Computed values

[PBEsol] trigonal RuCoPbO6 [P312]: total magnetic moment = 1.01 μB/formula unit
[optB86b-vdW] tetragonal ScZrCuZn [P4mm]: total magnetic moment = 0.49 μB/formula unit
[r2SCAN] tetragonal V2AuGe [I-4m2]: total magnetic moment = 0.37 μB/formula unit
[r2SCAN+rVV10] triclinic chlorine difluoride (ClF2) [P1]: total magnetic moment = 0.00 μB/formula unit
[r2SCAN] tetragonal CoNi3 [P4/mmm]: total magnetic moment = 3.99 μB/formula unit
[PBE] tetragonal NiFe2Co [I4/mmm]: total magnetic moment = 7.23 μB/formula unit
[r2SCAN+rVV10] cubic Hf3Ni3Sb4 [I-43d]: total magnetic moment = 0.00 μB/formula unit
[PBE] rhombohedral TiFeCo3Al3 [R3m]: total magnetic moment = 0.00 μB/formula unit
[r2SCAN+rVV10] monoclinic Ca(HSO4)2·H2O [C2]: total magnetic moment = 0.00 μB/formula unit
[r2SCAN] ZnAl2O4 spinel [Fd-3m]: total magnetic moment = 0.00 μB/formula unit
[r2SCAN] cubic LiErNiSn [F-43m] (remark: another spin order may be lower): total magnetic moment = 2.99 μB/formula unit
[r2SCAN] tetragonal Zr6FeZn [I4/mmm]: total magnetic moment = 0.00 μB/formula unit